First-principles data

HSE06 run on 4H-SiC, Si(C), position 2a, x/a = 0, y/b = 0, z/c = 0.19 finished: ZPL (e⁻ capture at q = +1) = 2.81 eV, relaxation energy for electron capture in charge state +1 = 0.37 eV, mean phonon energy ħω for electron capture at q = +1 = 87 meV, S (Huang–Rhys, lower bound) for e⁻ capture at q = +1 = 4.3, classical electron capture barrier ΔE_b (initial charge +1) = 4.02 eV, E_em (radiative e⁻ capture, initial charge +1) = 2.44 eV